Simulation summary

[DFT (r2SCAN)] MgZrRuRh (No. 111): stiffness matrix element C33 = 264.3 GPa, stiffness matrix element C44 = 66.17 GPa, isotropic Poisson ratio (VRH) = 0.300, polycrystalline longitudinal elastic wave velocity vl = 5.588 km/s, polycrystalline transverse sound velocity = 2.988 km/s, θD^el = 393.7 K
[DFT-PBEsol] K2CdSiTe4 (No. 121): stiffness matrix element C33 = 52.55 GPa, stiffness matrix element C44 = 7.96 GPa, isotropic Poisson ratio (VRH) = 0.277, polycrystalline longitudinal elastic wave velocity vl = 2.653 km/s, polycrystalline transverse sound velocity = 1.473 km/s, θD^el = 154.0 K
[DFT (r2SCAN)] KTaF6 (No. 148): stiffness matrix element C33 = 17.20 GPa, stiffness matrix element C44 = 14.06 GPa, isotropic Poisson ratio (VRH) = 0.345, polycrystalline longitudinal elastic wave velocity vl = 2.779 km/s, polycrystalline transverse sound velocity = 1.352 km/s, θD^el = 157.7 K
[HISS] RbSrRhF6 (No. 149): stiffness matrix element C33 = 57.15 GPa, stiffness matrix element C44 = 26.65 GPa, isotropic Poisson ratio (VRH) = 0.334, polycrystalline longitudinal elastic wave velocity vl = 4.374 km/s, polycrystalline transverse sound velocity = 2.183 km/s, θD^el = 282.2 K
[DFT-PBEsol] Hf2Ta3NbN6 (No. 187): stiffness matrix element C33 = 649.4 GPa, stiffness matrix element C44 = 175.5 GPa, isotropic Poisson ratio (VRH) = 0.246, polycrystalline longitudinal elastic wave velocity vl = 6.541 km/s, polycrystalline transverse sound velocity = 3.794 km/s, θD^el = 568.4 K